{"compound": "LaTiVO6", "space_group": "P-1", "method": "r2SCAN", "cell volume [Å³]": 915.8, "number of formula units Z": 8}
{"compound": "AgBiO2", "space_group": "P21/m", "method": "r²SCAN+rVV10", "cell volume [Å³]": 139.0, "number of formula units Z": 2, "volume per atom [Å³]": 17.38}
{"compound": "Cs2BaCeO4", "space_group": "C2/m", "method": "r2SCAN", "cell volume [Å³]": 343.2, "number of formula units Z": 2, "volume per atom [Å³]": 21.45}
{"compound": "Ti3Mo3Au2", "space_group": "R32", "method": "PBEsol", "cell volume (hexagonal axes, Z = 3) [Å³]": 377.2}
{"compound": "Zr2Ni21B6", "space_group": "Fm-3m", "method": "r2SCAN", "cell volume [Å³]": 1157, "number of atoms in the cell": 116}
{"compound": "K2Ga2S3Se", "space_group": "R3m", "method": "rev-vdW-DF2", "cell volume (hexagonal axes) [Å³]": 717.9, "number of formula units Z": 3}
{"compound": "ErPdGa", "space_group": "Pnma", "method": "PBEsol", "cell volume (Z = 4) [Å³]": 227.5}
{"compound": "NdTa3O9", "space_group": "P21/m", "method": "r2SCAN", "cell volume (26 atoms) [Å³]": 335.1, "volume per atom [Å³]": 12.89}